{"compound": "MoAsP", "space_group": "Cmc2₁, No. 36", "method": "r2SCAN meta-GGA", "α_V K_T (r2SCAN, 300 K) [MPa/K]": 3.17}
{"compound": "Ti-V-Re compound TiVRe₂", "space_group": "Fm3̄m, No. 225", "method": "r2SCAN meta-GGA", "α_V K_T (r2SCAN, 300 K) [MPa/K]": 4.36, "absolute value of the mean linear CTE at room temperature from r2SCAN [×10⁻⁶ K⁻¹]": 5.4}